Simulation summary

Formula	Space group	System	Functional	Remark	Result
BeZnSi2N4	I-4, no. 82	-	DFT (r2SCAN)	-	phononic thermal conductivity κ_ph parallel to the crystallographic a axis at 300 K from the BTE at the r2SCAN level 48.90 W m-1 K-1; κ_lat,b (300 K, BTE, r2SCAN) 48.90 W m-1 K-1; lattice thermal conductivity κ_L in the c direction at 300 K from the phonon BTE with the r2SCAN functional 61.21 W m-1 K-1; phonon mean free path at which the normalized cumulative κ_L reaches 0.5 (BTE with r2SCAN, T = 300 K) 235.6 nm; average lattice thermal conductivity κ_L at 300 K without isotope scattering (Boltzmann transport equation, r2SCAN) 58.30 W m-1 K-1; τ_4ph⁻¹/τ_tot⁻¹ for heat-carrying modes (r2SCAN-BTE, T = 300 K) 2.3 %
PdNa2Se2	Cmc2_1, no. 36	valence-band holes	r2SCAN + spin-orbit coupling	The undoped crystal's own electrons and holes change the coefficient by 10 μV/K or more up to 10¹⁹ per cm³ at 900 K, and the second set's often at heavier doping and lower temperature too. Those values, of which some even have their sign reversed, hang on the gap, and on giving electrons and holes the same relaxation time. r2SCAN usually makes a gap too narrow. HSE06 gives these bands a gap of 1.54 eV	thermoelectric power at 900 K and a carrier density of 1e+18 cm⁻³ -150 μV/K; thermoelectric power at 900 K and a carrier density of 1e+19 cm⁻³ 507 μV/K; thermoelectric power at 900 K and a carrier density of 1e+20 cm⁻³ 392 μV/K; thermoelectric power at 900 K and a carrier density of 1e+21 cm⁻³ 210 μV/K